DFT results

Within r²SCAN+rVV10, PdInTe4 (Cmcm) is found to have a magnetic moment of 0.00 μB per formula unit.

Cl₂FTi (#71) was studied in r²SCAN+U+rVV10, where its magnetic moment equals 0.00 μB per formula unit.

Within r²SCAN+U, GaO₆Sr₂U (#14) is found to have a magnetic moment of 0.00 μB per formula unit.

Within DFT (r2SCAN), Ag₃PrTe₃ (#148) (remark: 4f moments left out) is found to have a magnetic moment of 0.00 μB per formula unit.

Ir₃Mo₂Re (#51) was studied in DFT (r2SCAN), where its magnetic moment equals 0.00 μB per formula unit.

Within r²SCAN+rVV10, ErPbH (P4/nmm) (remark: 4f moments left out) is found to have a magnetic moment of 0.00 μB per formula unit.

C₃Tl₄Y₁₀ (#139) was studied in DFT (r2SCAN) (remark: the magnetic order is undecided), where its magnetic moment equals 1.32 μB per formula unit.

Co4Ni5 (I4/mmm) was studied in DFT (r2SCAN), where its magnetic moment equals 10.76 μB per formula unit.

Co₃Ni₃Ru (#160) was studied in DFT-PBEsol (remark: another spin order may be lower), where its magnetic moment equals 6.15 μB per formula unit.

Within DFT-PBEsol, Mn₂RuSn (#216) (remark: doubtful; other calculations of this phase find no net moment) is found to have a magnetic moment of 2.00 μB per formula unit.

Within DFT (LDA), AlV₂ (#140) is found to have a magnetic moment of 0.00 μB per formula unit.

AlO₅SbSr₂ (#29) was studied in DFT (r2SCAN), where its magnetic moment equals 0.00 μB per formula unit.

Within DFT (r2SCAN), Au₆Cd₁₁Sr₂ (#166) is found to have a magnetic moment of 0.00 μB per formula unit.

Within DFT (r2SCAN), Eu(N3)F (P4/nmm) (remark: the magnetic order is undecided) is found to have a magnetic moment of 7.0 μB per formula unit.

Heusler MnRu₂Sb was studied in r²SCAN+SOC (remark: other calculations of this phase find no net moment), where its magnetic moment equals 4.1 μB per formula unit.

Within DFT (r2SCAN), CuHf (Pm-3m) is found to have a magnetic moment of 0.00 μB per formula unit.

Fe₅Ti₃ (#229) was studied in DFT-PBEsol (remark: another spin order may be lower), where its magnetic moment equals 4.28 μB per formula unit.

Within DFT-PBEsol, MoVS2Se2 (P-6m2) is found to have a magnetic moment of 0.68 μB per formula unit.

Within DFT (r2SCAN), KLi(N3)2 (I222) is found to have a magnetic moment of 0.00 μB per formula unit.

Within DFT (r2SCAN), AgAlO₂ (#69) is found to have a magnetic moment of 0.00 μB per formula unit.

AgLa₅Sn₂ (#139) was studied in DFT (r2SCAN), where its magnetic moment equals 0.00 μB per formula unit.

Fe₄RuV (#216) was studied in TPSS (remark: doubtful; another spin order may be lower), where its magnetic moment equals 7.39 μB per formula unit.

Within LAK, MnP-type AsFe (#62) is found to have a magnetic moment of 0.00 μB per formula unit.

Within DFT-PBE, Ni₄P₂Zr (#136) is found to have a magnetic moment of 0.00 μB per formula unit.